* GaCdAg2F8 (P2/m): r2SCAN shifted to the HSE06 gap theoretical excess of the optical onset over the energy gap 0.14 eV, optical absorption edge at 10 μm⁻¹ (direct transitions only) 0.97 eV, direct contribution to the absorption coefficient at 589 nm 0.47 per μm, theoretical maximum power conversion efficiency of a 0.5 μm thick solar cell from direct absorption 16.8 %
* CaGa2S4 (Fddd), Ca on Ga's site, site 32h at 0.09 0.3 0.25: r2SCAN with HSE06 band edges (remark: further charges may be stable) unpaired electron count at charge 0 1, unpaired electron count at charge -1 0.00
* GeNb2O6 (R3m): r²SCAN formation energy per atom -2.48 eV per atom
* ZrSi2O6 (C2/c), Zr vacancy defect, in the growth that favours it most: r2SCAN with HSE06 band edges (remark: further charges may be stable) midgap formation energy 5.80 eV
* Al2CuIr (Cmme): MS0 formation energy per atom -0.72 eV per atom
* Pt4MgCa2Ge3 (P-4m2): r²SCAN width of the hyperbolic region 0.00 eV, average interband contribution to Im(ε) in the 800–2500 nm range 36
* AgY2Te (Cmcm): r2SCAN+rVV10 G 30.0 GPa, Young modulus 78.6 GPa, Poisson's ratio ν 0.31, density 6.39 g/cm^3, bulk modulus B 67.9 GPa, Ranganathan–Ostoja-Starzewski anisotropy index 1.9
* C3H10ClNO3 (P212121): r²SCAN r2SCAN band gap without spin-orbit coupling 5.66 eV
* PdDy2BaO5 (P4/mbm), Ba vacancy defect, in the growth that favours it most: r2SCAN with HSE06 band edges (remark: further charges may be stable) formation energy in the -1 charge state with the Fermi level at the valence band maximum 3.72 eV, formation energy in the -2 charge state with the Fermi level at the valence band maximum 4.57 eV
* Ir2HfMg(110) (Fm-3m): PBEsol γ_surf 2.30 J/m²
* CaCuF6 (R-3), +1.6% biaxial strain in the (0001) plane: r2SCAN+D3(BJ)-ATM total magnetic moment per atom 0.12 μ_B/atom
* As2O3 (P31c), at 7.5 GPa: r2SCAN+D3(BJ) mean clamped-ion dielectric constant 4.999, direction-averaged n(0) 2.236, birefringence Δn (ne − no) 0.216 [expt.: As2O3 (claudetite) at ambient pressure: refractive index 1.92 (at 589 nm, anisotropic crystal); As2O3 (claudetite, P21/c) at ambient pressure: size of the birefringence 0.14 (greatest minus least index)]
* CdTi3 (P63/mmc): HSE06 mean density of states in a window of roughly ±0.2 eV centred on EF 1.137 states/eV per atom
* V9Sc7O24(010) (P1), Sc-terminated, with V2O5 beneath, from the bulk band edges: HSE06 surface electron affinity 1.98 eV
* NbHf3CN2 (Imm2): PBEsol mean atomic volume 12.9 Å³ per atom
* hexagonal Hf (0001)/tetragonal HfO2 (101): r2SCAN+rVV10 shortest interfacial contact distance 2.06 Å, interfacial dipole 1.31 eV
* AlMgLiH6 (P321): the Bethe-Salpeter equation (on r2SCAN's bands) Bethe-Salpeter binding energy Eb of the first singlet exciton 0.465 eV, E(first non-dark singlet) − E(S1) 0.000 meV, singlet–triplet exchange splitting of the lowest exciton 158.4 meV
* BaGa2O3S (Imm2): r²SCAN high-frequency dielectric constant ε∞ 3.77, ionic dielectric constant ε_ion 8.03, refraction index 1.94, Δn 0.040, reflectivity below the band gap 0.102, high-frequency polarizability α∞ 14.0 Å³ per formula unit
* SnZrHfS6 (Cm), +1% biaxial strain in the (001) plane: GLLB-SC theoretical VBM–CBM gap 1.57 eV
* MgCdZn2O4 (P2/m), neutral Cd-on-Mg antisite, 32-atom cell: GW (G0W0@PBEsol) theoretical largest Eg near the Fermi energy 1.725 eV, theoretical HOMO-LUMO energy gap ΔEHL 1.725 eV
* RuIn3 (P42/mnm): r²SCAN high-frequency dielectric constant ε∞ 21.8, ionic dielectric constant ε_ion 14.3, refraction index 4.66, Δn 0.006, reflectivity below the band gap 0.419, high-frequency polarizability α∞ 18.8 Å³ per formula unit
* ZrSc2C4 (P4/mmm), spin-orbit: if heavy: isotropic Eliashberg theory in r2SCAN r2SCAN superconducting transition temperature from isotropic Eliashberg theory including any spin-orbit correction 0.9 K
* Ni2ScGe (Cmcm): r²SCAN ħω_p (intraband, unscreened) 3.60 eV, minimum unscreened plasma energy over polarizations 2.40 eV, lowest plasmon energy 17.20 eV, solar energy absorption of an opaque layer 44 %, fraction of daylight transmitted by a 10-nm-thick film 24 %, width of the hyperbolic region 0.00 eV
* Pd6PtAg2 (C2/m): r²SCAN bulk modulus B 165 GPa
* AlTi5Sb2 (I4/mcm): r²SCAN (remark: without LO-TO splitting) maximum zone-center phonon frequency (no LO-TO splitting) 442 1/cm
* Ni2FeCr (I4/mmm): r²SCAN theoretical VBM–CBM gap 0.00 eV
* C14H8Cu2N6O (C2/c): r2SCAN+rVV10 mean atomic volume 10.6 Å³ per atom
* CdC2O2N2H6I2 (P-1), positive charge carriers (holes): r2SCAN with spin–orbit coupling S at carrier concentration 1e+18 cm⁻³ and T = 900 K 704 μV K⁻¹, S at carrier concentration 1e+19 cm⁻³ and T = 900 K 505 μV K⁻¹, S at carrier concentration 1e+20 cm⁻³ and T = 900 K 306 μV K⁻¹, S at carrier concentration 1e+21 cm⁻³ and T = 900 K 97 μV K⁻¹
* ZrS3 (P21/m): r2SCAN+rVV10 G 26 GPa, Young modulus 65 GPa
* In2Zn2CdO6 (R3m), +3% biaxial strain in the (11-20) plane, other dimensions held: r²SCAN (remark: without LO-TO splitting) maximum zone-center phonon frequency (no LO-TO splitting) 635 1/cm
* Se2F (C2/m): LDA (remark: without LO-TO splitting) maximum zone-center phonon frequency (no LO-TO splitting) 311 1/cm
* V2ScBiO8 (P-3m1), conduction-band electrons: r2SCAN with spin–orbit coupling largest ratio of power factor to scattering time at 300 K 8.4 ×10¹⁰ W/(m K² s), largest ratio of power factor to scattering time at 600 K 15 ×10¹⁰ W/(m K² s), largest ratio of power factor to scattering time at 900 K 18 ×10¹⁰ W/(m K² s)